amorphous Sn78Ga13Zn9 oxide | r2SCAN+rVV10 (remark: a learned potential made the glass) | mass density (ρ) 6.40 g cm⁻³
ZrNbIr6 [P4/mmm] | DFT-r2SCAN | unscreened Drude ħω_p 5.73 eV | energy of the lowest-lying plasmon 13.55 eV | fraction of incident sunlight absorbed by an opaque specimen 40 % | visible light transmittance of a 10 nm film 12 % | spectral extent of optical hyperbolicity 0.00 eV | average interband ε₂ between 800 and 2500 nm 32
fluorite CaF2(110) grown on tetragonal SnO2(110), coincidence cell 2 | r2SCAN+rVV10 | ideal work of separation (W_sep) 1.06 J m-2 | shortest film–substrate distance 2.02 Å | interface dipole -2.14 eV
Y2RhPtIn4 [Amm2] | DFT-r2SCAN | EFG tensor eigenvalue Vzz for Rh -3.02 ×10²¹ V/m²
SrMnZn3 [Pm-3m] | DFT-r2SCAN (remark: not the ground state) | volume 22.8 Å³ per atom
Ca4BiAsBr2 [P2/m] | r2SCAN+rVV10 | shortest Ca–As bond length 2.91 Å | shortest Ca–Bi bond length 3.04 Å | shortest Ca–Br bond length 3.18 Å
CsAg2PS4 [I222] | r2SCAN + spin-orbit coupling | valence-band spin splitting 0.00 meV | coefficient α of the SOC-induced valence-band spin splitting 0.05 eV Å | CB spin splitting 0.00 meV
Ga3AlAs3Sb [R3m], +1.2% biaxial strain in the (0001) plane | N12 | total energy per atom referenced to zero strain 2.729 meV/atom | average in-plane normal stress (+ tensile, − compressive) 1.663 GPa
Tl2SrPuS4 [P2/m] | r2SCAN+rVV10 shifted to the HSE06 gap | 589 nm refractive index for polarization 50° off the c-axis 2.83 | refractive index n along [010] at λ = 589 nm 2.89 | refractive index n at 32° from [100] (λ = 589 nm) 3.25
SrLaTe2 [R-3m] | r2SCAN+rVV10 | abs(CQ) for La 1.81 MHz | highest La NQR frequency 0.389 MHz | EFG tensor eigenvalue Vzz for Te 0.33 ×10²¹ V/m² | (Vxx − Vyy)/Vzz at the Te site 0.00
Ca2Pd3AuSb4 [P-4m2] | DFT-r2SCAN | DOS at EF with SOC 0.32 per eV per atom
MgCdF4 [I4_1md] | optB86b-vdW (remark: doubtful) | orientationally averaged effective hole mass (harmonic average) 2.481 m0
TiNi4Pt3 [I4/mmm] | DFT-r2SCAN | calculated band gap with SOC 0.00 eV
La5Rh2Pt2 [Cmce] | DFT-r2SCAN | ωp 2.15 eV | root-mean-square Fermi velocity 2.98 ×10⁵ m/s | ρ0λ product 34.0 ×10⁻¹⁶ Ω m² | minimum plasma energy ħω_p 1.63 eV | highest plasma frequency ωp in any direction 2.54 eV | ρλ along the most favorable axis 26.3 ×10⁻¹⁶ Ω m²
tetragonal HfSiS(001) grown on tetragonal FePt(001) | r2SCAN+rVV10 | ideal work of separation (W_sep) 2.05 J m-2 | shortest film–substrate distance 2.25 Å | work function of HfSiS minus that of FePt 0.170 eV
monoclinic Al2O3(100) covered by orthorhombic CrB(010) | r2SCAN+rVV10 with HSE06 band edges (remark: this method failed a lab check: a barrier's change between two metals on one substrate) | electron barrier height 1.98 eV | hole barrier height 4.66 eV
amorphous As2Se3, electrons trapped by the film itself, mean over sites | DFT-HSE06 (remark: this method missed its lab check; a learned potential made the glass; only 2 of 6 sites gave a value) | vertical defect level above Ev, charge state -2 to -1 0.58 eV | unrelaxed charge transition level, energy below E_CBM, -2 → -1 in the -2 geometry 1.33 eV
SrTa2Nb2O6 [P4/mmm] | DFT-r2SCAN | Re(ε) at 633 nm 8.1 | imaginary permittivity ε″ at 633 nm 7.9
alpha-CdUO4 | DFT-r2SCAN | shortest U–O bond length 1.99 Å | shortest Cd–O bond length 2.42 Å
PrPdCd [P-62m] | DFT-r2SCAN | EFG tensor eigenvalue Vzz for Cd -1.71 ×10²¹ V/m² | (Vxx − Vyy)/Vzz at the Cd site 0.59
Ruddlesden-Popper Ba2SnO4 [I4/mmm] | DFT-HSE06 | calculated energy band gap 4.37 eV
orthorhombic CaAg(001) grown on trigonal TiTe2(0001) | r2SCAN+rVV10 | ideal work of separation (W_sep) 1.21 J m-2 | shortest film–substrate distance 2.79 Å | work function of CaAg minus that of TiTe2 -1.83 eV
Rb3CaPb2Br9 [P-3m1] | DFT-HSE06 | calculated energy band gap 3.62 eV
SrZnCoF6 [P-31c] | r2SCAN+U | EFG tensor eigenvalue Vzz for F -5.41 ×10²¹ V/m² | (Vxx − Vyy)/Vzz at the F site 0.37
V7W [R-3m] | DFT-r2SCAN | volume dependence of the magnetic moment, ∂ln m/∂ln V 11.2 | bulk modulus (K) 176 GPa
RaGdCuO2(BO3) [P4bm] | DFT-r2SCAN | m*_DOS (electrons) 1.8 m0 | effective conduction band density of states (300 K) 6.2e+19 per cm³ | splitting between the lowest CB and the next like-spin CB 3.02 eV | hole effective mass mp* 0.56 m0 | density of states effective mass of holes 2.1 m0 | valence band effective density of states Nv at room temperature 7.9e+19 per cm³
Mg2CdO3 [Cc], n-type carriers | r2SCAN + spin-orbit coupling | maximum power factor per unit relaxation time (PF/τ) at room temperature 2.3 ×10¹⁰ W/(m K² s) | maximum power factor per unit relaxation time (PF/τ) at 600 K 6.4 ×10¹⁰ W/(m K² s) | maximum power factor per unit relaxation time (PF/τ) at 900 K 12 ×10¹⁰ W/(m K² s)
Cs4NpF10 [I4/m] | r2SCAN+U | average partial charge on cesium by Bader partitioning 0.93 e | average partial charge on neptunium by Bader partitioning 3.21 e | average partial charge on fluorine by Bader partitioning -0.69 e
Li2BaMg(PO4)2 [P-3], at 300 K | DFT-r2SCAN | lattice component of thermal conductivity (κl) 3.1 W m-1 K-1 | lattice thermal conductivity without isotope scattering 3.1 W m-1 K-1 | lattice contribution to the thermal conductivity with 100 nm grains 2.3 W m-1 K-1 | lattice thermal diffusivity 1.2 mm²/s | CV per unit volume 2.52 MJ/(m³ K) | heat-capacity-weighted mean anharmonic linewidth relative to frequency (%) 3.2
Hf2CS MAX phase [P6_3/mmc] | DFT-r2SCAN | shear modulus μ 132 GPa | Young's modulus 320 GPa | Poisson's ratio ν 0.21 | calculated density 11.2 g cm⁻³ | bulk modulus (K) 183 GPa | elastic anisotropy index Aᵁ 0.07
Bi2P4O13 [C2/c], interstitial H, in the growth that favours it most | r2SCAN with HSE06 band edges | defect formation energy with EF halfway between the VBM and CBM 1.12 eV
Y11Ni4Al9 [Cmmm] | DFT-r2SCAN (remark: metallic, and in good metals electrons carry most of the heat) | κel at room temperature from the Wiedemann–Franz relation 13 W m-1 K-1 | K/G 1.74 | vl 5.29 km s⁻¹ | vt 3.02 km s⁻¹ | mean acoustic wave velocity 3.35 km s⁻¹ | Debye temperature 358 K | amorphous limit of the lattice thermal conductivity 0.81 W m-1 K-1